We ran DFT (LDA) on K2Mg(CO3)2 [R-3m] and found that its unit cell volume (hexagonal axes) is 370.9 Å³, its number of atoms in the cell is 33 and its volume per atom is 11.24 Å³.
We ran DFT-HSE06 on F6 Rb1 Rh1 Sr1 [F-43m] and found that its conventional cell volume (Z = 4) is 543.9 Å³.